Simulation summary

crystal  symmetry  method  calculated band-gap energy [eV]
KInBr3  R-3  HSE06  2.21
Ir3OsSb3Te2S3  R3  r²SCAN+rVV10  0.87
Zn3BeO4  Pmn21  GW (G0W0 from r²SCAN)  4.14
alphaII-VO(PO4)  -  r²SCAN+rVV10  2.33